First-principles data

Crystal  Space group  Theory  Remark  Result
monoclinic MgPu₂I₆  C2/m, No. 12  r²SCAN+rVV10 shifted to the HSE06 gap  -  theoretical onset above band gap 0.10 eV; onset of direct absorption at 10 per μm 1.21 eV; efficiency of an ideal solar cell 0.5 μm thick by direct absorption 28.7 %
YICl2  Cmcm  HSE06  -  theoretical least direct gap 3.57 eV; theoretical band gap with spin-orbit coupling 3.18 eV
tetragonal YVGe  P4/nmm, No. 129  r²SCAN  -  magnetisation 0.13 T; spin polarisation at Fermi level 39 %
trigonal Hf₃C₂N  P3̄m1, No. 164  r²SCAN  -  interband ε2 (3 eV) 6.7; interband ε2 (5 eV) 8.0
orthorhombic Ta₃GeC  Cmcm, No. 63  r²SCAN  -  unscreened plasma energy of free electrons 3.69 eV; least unscreened plasma energy over polarisations 2.91 eV; lowest plasmon 21.40 eV; plasmonic quality −ε1/ε2 at 633 nm 0.08; sunlight absorbed by an opaque piece 43 %; daylight through a 10 nm film 23 %
Pd(111)/ThSiO₄(100)  -  r²SCAN+rVV10 with HSE06 band edges  this method failed a lab check: a barrier's change between two metals on one substrate  electron barrier 3.47 eV; hole barrier 3.33 eV
monoclinic Ba₃CoO₄  C2/c, No. 15  r²SCAN+U  -  electron density of states mass 5.9 m_e; effective density of conduction states at 300 K 3.6e+20 per cm³; distance to the next conduction band of its spin 0.00 eV; distance to the conduction bottom of the other spin 0.08 eV; hole mass 6.1 m_e; hole density of states mass 4.6 m_e
YHf2Co3  P4/mmm  r²SCAN  -  volume 16.9 Å³ per atom
Ta2Si on Si(001), with segregated H  -  r²SCAN with HSE06 band edges  this method failed its lab check  electron barrier 0.41 eV; hole barrier 0.71 eV
Ti2MoSi2  C2/m  HSE06  -  density of states within about 0.2 eV of the Fermi level 0.487 states/eV per atom
tetragonal AgGaGeSe₄  I4̄, No. 82  r²SCAN+rVV10  -  elastic constant (C11) 55.5 GPa; elastic constant (C12) 24.3 GPa; elastic constant (C13) 35.3 GPa; elastic constant (C33) 57.2 GPa; elastic constant (C44) 28.8 GPa; elastic constant (C66) 25.8 GPa
rhombohedral CaSn₂N₂  R3̄m, No. 166  r²SCAN+rVV10  -  field gradient Vzz (N) -1.74 ×10²¹ V/m²; field gradient's asymmetry (N) 0.00; quadrupole coupling size (N) 0.858 MHz; highest NQR line (N) 0.643 MHz